First-principles data

With r2SCAN, we obtain for ScZr (space group C2/m) an energy above hull of 14 meV/atom, a cohesive energy of 4.86 eV/atom, a states at Fermi level of 1.20 per eV per atom, an unenhanced Sommerfeld coefficient of 5.64 mJ/(mol K²) and a density of 4.74 g/cm³.
Calculations on Zr6CrAl2 (space group P-62m, No. 189) with r2SCAN yield an energy above hull of 80 meV/atom, a cohesive energy of 5.17 eV/atom, a states at Fermi level of 0.84 per eV per atom, an unenhanced Sommerfeld coefficient of 17.91 mJ/(mol K²) and a density of 5.75 g/cm³.
Calculations on HfTiMoAl (space group P4mm, No. 99) with r2SCAN yield an energy above hull of 14 meV/atom, a cohesive energy of 5.39 eV/atom, a states at Fermi level of 0.54 per eV per atom, an unenhanced Sommerfeld coefficient of 5.12 mJ/(mol K²), a density of 8.35 g/cm³ and a formation energy with spin-orbit coupling of -0.329 eV/atom.
Calculations on TiNbSn2Sb2 (space group P4mm, No. 99) with r2SCAN yield an energy above hull of 96 meV/atom, a cohesive energy of 4.00 eV/atom, a states at Fermi level of 0.34 per eV per atom, an unenhanced Sommerfeld coefficient of 4.80 mJ/(mol K²), a density of 7.86 g/cm³ and a formation energy with spin-orbit coupling of -0.211 eV/atom.
Calculations on Zr4In (space group Imma, No. 74) with r2SCAN yield an energy above hull of 112 meV/atom, a cohesive energy of 5.16 eV/atom, a states at Fermi level of 1.19 per eV per atom, an unenhanced Sommerfeld coefficient of 14.05 mJ/(mol K²) and a density of 7.09 g/cm³.
Calculations on FePt3Cu (space group C2/c) with r2SCAN yield an energy above hull of 52 meV/atom, a cohesive energy of 5.36 eV/atom, a states at Fermi level of 0.62 per eV per atom, an unenhanced Sommerfeld coefficient of 7.35 mJ/(mol K²), a density of 16.59 g/cm³ and a formation energy with spin-orbit coupling of -0.218 eV/atom.
With r2SCAN, we obtain for Ba4Pt5P5 (space group Cmcm, No. 63) an energy above hull of 123 meV/atom, a cohesive energy of 4.88 eV/atom, a states at Fermi level of 0.36 per eV per atom, an unenhanced Sommerfeld coefficient of 11.8 mJ/(mol K²), a density of 9.00 g/cm³ and a formation energy with spin-orbit coupling of -1.033 eV/atom.
Calculations on Hg3Tl (space group Pm-3m) with r2SCAN yield an energy above hull of 0.0 meV/atom, a cohesive energy of 0.90 eV/atom, a states at Fermi level of 0.29 per eV per atom, an unenhanced Sommerfeld coefficient of 2.72 mJ/(mol K²), a density of 12.26 g/cm³ and a formation energy with spin-orbit coupling of 0.001 eV/atom.
With r2SCAN, we obtain for Ca3Au2Al4 (space group C2/m, No. 12) an energy above hull of 76 meV/atom, a cohesive energy of 3.60 eV/atom, a states at Fermi level of 0.49 per eV per atom, an unenhanced Sommerfeld coefficient of 10.26 mJ/(mol K²), a density of 4.99 g/cm³ and a formation energy with spin-orbit coupling of -0.565 eV/atom.
With r2SCAN, we obtain for Ba2SrGe2 (space group P4/mbm) an energy above hull of 85 meV/atom, a cohesive energy of 3.33 eV/atom, a states at Fermi level of 0.95 per eV per atom, an unenhanced Sommerfeld coefficient of 11.15 mJ/(mol K²) and a density of 4.73 g/cm³.
With r2SCAN, we obtain for La2ZrCu (space group Cmmm, No. 65) an energy above hull of 84 meV/atom, a cohesive energy of 4.37 eV/atom, a states at Fermi level of 0.93 per eV per atom, an unenhanced Sommerfeld coefficient of 8.76 mJ/(mol K²) and a density of 6.52 g/cm³.
Calculations on AgPdTe2 (space group Pmma, No. 51) with r2SCAN yield an energy above hull of 64 meV/atom, a cohesive energy of 3.07 eV/atom, a states at Fermi level of 0.48 per eV per atom, an unenhanced Sommerfeld coefficient of 4.52 mJ/(mol K²), a density of 8.30 g/cm³ and a formation energy with spin-orbit coupling of -0.189 eV/atom.